r2SCAN run on Ca2Mg10Al3Ga [C2] (remark: doubtful: it relaxed to a cell whose proportions differ from the given one's by over 8%) finished: unit-cell volume = 766.1 Å³, number of formula units Z = 2
revTPSS run on Cd2SSe [P3m1] finished: cell volume V = 109.8 Å³, number of formula units Z = 1
rSCAN run on Ta3Nb3C2N4 [P-3m1] finished: unit-cell volume = 129.7 Å³, number of formula units Z = 1
PET-MAD-S 1.6 (machine-learned potential) run on LuBiTa2Se8 [Cm] finished: cell volume (Z = 2) = 668.1 Å³, volume per atom = 27.84 Å³
PET-MAD-S 1.6 (machine-learned potential) run on Ti4Mo3 [Cm] finished: volume of the conventional unit cell (Z = 2) = 230.1 Å³
MACE-MPA-0 (machine-learned potential) run on PbAl2ZrO6 [R32] finished: volume of the conventional unit cell (hexagonal axes) = 326.3 Å³, number of atoms in the cell = 30
PBEsol run on Ti3Ga [I4/mmm] finished: cell volume V (8 atoms) = 125.7 Å³
LDA run on MgCuNi2C [P4/mmm] finished: unit cell volume = 53.78 Å³, number of formula units Z = 1
r²SCAN+U run on La5V2O12 [C2] finished: unit-cell volume (Z = 2) = 572.7 Å³
r²SCAN+rVV10 run on Y2ZrC2 [P-3m1] finished: cell volume V = 92.80 Å³, number of atoms in the cell = 5, volume per atom = 18.56 Å³
r2SCAN run on In4Co4BiSb3 [P-43m] finished: volume of the unit cell (12 atoms) = 237.4 Å³
r2SCAN run on ZrNiPt2 [I4/mmm] finished: volume of the conventional unit cell (8 atoms) = 122.7 Å³, volume per atom = 15.34 Å³
r2SCAN run on In2NSb [R3m] finished: unit cell volume (hexagonal axes) = 537.6 Å³, number of atoms in the cell = 24, volume per atom = 22.40 Å³
r2SCAN run on BaSrZrTiO6 [F-43m] finished: unit-cell volume = 537.3 Å³, number of formula units Z = 4
r2SCAN run on Y3ThN4 [Pm-3m] finished: unit cell volume (8 atoms) = 123.3 Å³
r2SCAN run on KMnAs [P4/nmm] finished: unit cell volume = 148.6 Å³, number of atoms in the cell = 6, volume per atom = 24.76 Å³
PBEsol run on RbCd4P2Sb [R-3m] finished: unit-cell volume (hexagonal axes, 24 atoms) = 638.5 Å³
r2SCAN run on Ni5GaAl2 [Cmmm] finished: cell volume (Z = 2) = 182.9 Å³
PBEsol run on Ti2V2Au [I4/mmm] finished: unit cell volume (10 atoms) = 149.3 Å³
PBEsol run on PbHgZn2Se4 [P3m1] finished: unit cell volume (8 atoms) = 218.5 Å³
r2SCAN run on BaNiRhCu [R3m] finished: unit-cell volume (hexagonal axes, 12 atoms) = 251.2 Å³
r2SCAN run on Hf3Co8Cu [R3m] finished: cell volume V (hexagonal axes) = 472.7 Å³, number of formula units Z = 3, volume per atom = 13.13 Å³
r2SCAN run on CuPo [P-3m1] finished: unit cell volume (Z = 2) = 105.5 Å³, volume per atom = 26.38 Å³
r2SCAN run on CaNdNi4P4 [P4/mmm] finished: unit cell volume (Z = 1) = 144.3 Å³
r2SCAN run on TiPt6Al [Fm-3m] finished: volume of the conventional unit cell = 476.2 Å³, number of atoms in the cell = 32
r²SCAN+D4 run on rock salt LaSe [Fm-3m] finished: volume of the conventional unit cell (Z = 4) = 225.7 Å³, volume per atom = 28.21 Å³
PET-OMat-S (machine-learned potential) run on PbGe2SSe2 [P3m1] finished: unit cell volume (12 atoms) = 298.4 Å³
vdW-DF3-opt2 run on monoclinic ZrO2 [P21/c] finished: unit cell volume (12 atoms) = 141.1 Å³, volume per atom = 11.76 Å³
HSE06 run on rutile SnO2 [P42/mnm] finished: unit cell volume = 72.10 Å³, number of atoms in the cell = 6, volume per atom = 12.02 Å³
HSE06 run on CaIrO3-type ZnGeO3 finished: volume of the conventional unit cell (Z = 4) = 186.2 Å³
r2SCAN run on SrMg2Pd [Cmcm] finished: unit-cell volume = 405.9 Å³, number of formula units Z = 4
r2SCAN run on Ta5Ni8 [R-3m] finished: unit cell volume (hexagonal axes) = 518.3 Å³, number of atoms in the cell = 39